Simulation summary

Q: What does r2SCAN+U, quasi-harmonic to first order, at constant pressure give for NiMo₂O₇ [R3̄, no. 148]?
A: The heat capacity at constant pressure at 300 K (r2SCAN+U) is 185 J/(mol K).